Within r2SCAN, an Ag$_{16}$Ga$_{8}$AlB$_{7}$Se$_{32}$(103) slab (space group I$\bar{4}$, No. 82) (remark: perhaps lowered by a distortion) is found to have a surface energy per unit area of 0.55 J/m^2.

an Ag$_{2}$BeSiTe$_{4}$(101) slab (space group I$\bar{4}$2m, No. 121) was studied in r2SCAN, where its surface energy per unit area equals 0.34 J/m^2.

The (10-11) surface of Te (space group R-3) (ending in Te over Te, Te, Te and Te) was studied in r2SCAN+rVV10, where its surface energy per unit area equals 0.23 J/m^2.

Within r2SCAN, a Cs$_{2}$Ba$_{2}$Ca$_{3}$H$_{8}$S$_{2}$(001) slab (space group I4/mmm, No. 139) is found to have a surface energy per unit area of 0.32 J/m^2.

a ZrNb$_{2}$WN$_{4}$(11$\bar{2}$0) slab (space group P3m1, No. 156) (film thickness 5.9 Å) was studied in r2SCAN, where its surface energy per unit area equals 2.31 J/m^2.

Within r2SCAN, a Sc$_{4}$Ir$_{3}$Zn(0001) slab (space group R$\bar{3}$m, No. 166) (top layer a half layer of Zn, then Sc) is found to have a surface energy per unit area of 1.52 J/m^2.

a HfBi$_{2}$(001) slab (space group I4/mmm, No. 139) was studied in r2SCAN+rVV10, where its surface energy per unit area equals 0.22 J/m^2.

Within SCAN+rVV10, an In$_{2}$SnMoO$_{8}$(010) slab (space group Cmmm, No. 65) (film thickness 10.4 Å) (remark: doubtful: it includes the strain energy of another functional's geometry) is found to have a surface energy per unit area of 0.58 J/m^2.

Within r2SCAN, a Ba$_{2}$Pd$_{3}$PtTl$_{2}$In$_{2}$(103) slab (space group Pm, No. 6) is found to have a surface energy per unit area of 0.70 J/m^2.

a Zr$_{7}$O$_{2}$N$_{6}$(0001) slab (space group P6$_{3}$/mmc, No. 194) was studied in r2SCAN, where its surface energy per unit area equals 0.11 J/m^2.

a Sr$_{4}$Ga(CN$_{2}$)N$_{3}$(010) slab (space group P2$_{1}$/c, No. 14) (top layer a half layer of Sr, then Sr) was studied in r2SCAN, where its surface energy per unit area equals 1.02 J/m^2.

a Ca$_{18}$HfOsMo$_{4}$O$_{36}$(10$\bar{1}$2) slab (space group P$\bar{3}$, No. 147) was studied in r2SCAN, where its surface energy per unit area equals 1.04 J/m^2.